Computed values

Within DFT-PBEsol, Mg3Rh2Cu (space group P4/mmm) is found to have a unit cell volume (6 atoms) of 88.43 Å³ and a volume per atom of 14.74 Å³.

Within DFT-PBEsol, MgB₂C₂ (space group P3̄m1) is found to have a unit cell volume (5 atoms) of 36.71 Å³.

Ir₄P₅N₃ (space group P1) was studied in SevenNet-l3i5 (machine-learned potential), where its unit cell volume (12 atoms) equals 159.8 Å³.

Within DFT-r2SCAN, CoOs3Si4 (space group Im-3m) is found to have a unit cell volume of 197.1 Å³ and a number of atoms in the cell of 16.